Computed values

* Al1 As2 In2 Sb1 in I-4m2: r2SCAN mean electron mass 0.04 electron masses
* Rb2 Se5 Zr3 in P-3m1: r²SCAN+rVV10 volume 25.4 Å³ per atom
* Al2 Ni2 Si1 in P-3m1: r2SCAN density 5.11 g/cm³, energy above competing phases 54 meV/atom, cohesive energy 4.78 eV/atom, states at Fermi level 0.31 per eV per atom
* ordered In0.5Sc0.5N in R3m, at the lattice parameters of InAlN2: PBEsol mean distance to the nearest neighbour 2.011 Å, mean distance from the Sc site to its 4 nearest neighbours 2.001 Å